{"formula": "HoAuIn", "sg": "P-62m", "xc": "DFT-PBEsol", "Wulff-shape surface energy Σγ_hkl A_hkl/ΣA_hkl [J m⁻²]": 1.25, "flatness of the crystal's equilibrium form": 1.141, "elongation ratio of the Wulff shape": 1, "sphericity of the Wulff shape": 0.96, "ΔEf (5 nm particle) [eV/atom]": -0.588}
{"formula": "Bi3Ga5O12", "sg": "#230", "xc": "DFT (r2SCAN)", "remark": "with most of the surface rearranged", "Wulff-shape surface energy Σγ_hkl A_hkl/ΣA_hkl [J m⁻²]": 1.03, "flatness of the crystal's equilibrium form": 1, "elongation ratio of the Wulff shape": 1, "sphericity of the Wulff shape": 0.95, "ΔEf (5 nm particle) [eV/atom]": -1.681}